crystal & symmetry & method & remark & magnetic moment [μB per formula unit] \\
\hline
Bi2ScFeO6 & R3 & SCAN & another spin order may be lower & 5.0 \\
monoclinic Ti7VRb3O17 & No. 8 & r2SCAN & another spin order may be lower & 1.99 \\
cubic USb & No. 225 & MS0 & another spin order may be lower & 2.69 \\
orthorhombic V5B6 & No. 65 & r2SCAN & - & 0.00 \\
rhombohedral GaCo4Ge3 & No. 146 & optB88-vdW & - & 1.04 \\
monoclinic Ga4NaK3O8 & No. 4 & r2SCAN & - & 0.00 \\
tetragonal Sn4Co2Fe & No. 139 & WC & another spin order may be lower & 1.83 \\
trigonal HgLu2O2Cl4 & No. 164 & r2SCAN & - & 0.00 \\
tetragonal CH3CeO7S & No. 76 & r2SCAN+U & - & 1.00 \\
GaNbMoO7 & Pna21 & r2SCAN+rVV10 & - & 0.00 \\
Na2CuV2O4F6·2H2O & P21/c & r2SCAN+U & - & 1.00 \\
MnAsSe4 & C2/m & rVV10+SOC & - & 2.37 \\